First-principles data

Crystal	Symmetry	Theory	Result
KNiCoSe2	#21	r2SCAN	volume of the conventional unit cell 416.4 Å³; number of atoms in the cell 20
B20 MnSi	P213	vdW-DF3-opt2	volume of the unit cell (Z = 4) 91.04 Å³
NaFeF3	Pnma	MACE-MPA-0 (machine-learned potential)	volume of the conventional unit cell (Z = 4) 257.4 Å³; volume per atom 12.87 Å³
MoSiO2	#156	LDA	conventional cell volume 43.81 Å³; number of atoms in the cell 4